Computed values

Ag2AuF6 (space group P21/c); r2SCAN; distance to the convex hull 62 meV per atom; cohesive energy Ec 2.84 eV per atom; DOS at the Fermi level 0.15 per eV per atom; γ_band 3.15 mJ/(mol K²); volumetric mass density 6.48 g cm⁻³; SOC-corrected formation energy -1.254 eV per atom
monoclinic Ta6C5 (space group C2/m, monoclinic); r2SCAN; distance to the convex hull 0.0 meV per atom; cohesive energy Ec 8.52 eV per atom; DOS at the Fermi level 0.30 per eV per atom; γ_band 7.8 mJ/(mol K²); volumetric mass density 14.45 g cm⁻³; SOC-corrected formation energy -0.712 eV per atom
body-centered cubic K; r2SCAN; electron-phonon interaction constant λel-ph 0.11; Tc 0.00 K; anisotropic superconducting transition temperature 0.00 K; phonon-enhanced Sommerfeld coefficient 1.9 mJ/(K² mol of formula units); sum of the spin-up and spin-down DOS at the Fermi energy 0.74 per eV per atom; free-carrier plasma frequency 4.2 eV; vs measured: electron–phonon coupling constant 0.13 (empirical, from tunnelling, Tc and specific heat), Sommerfeld coefficient 2.08 mJ/(mol K²) (low temperature), plasma energy 3.9 eV
monoclinic SrC2; r2SCAN; phonon entropy Sph(50 K) 8.1 J/(mol K); phonon entropy Sph(100 K) 26.1 J/(mol K); phonon entropy Sph(200 K) 59.4 J/(mol K); phonon entropy Sph(298 K) 82.8 J/(mol K); phonon entropy Sph(600 K) 127.8 J/(mol K); phonon entropy Sph(1000 K) 163.2 J/(mol K)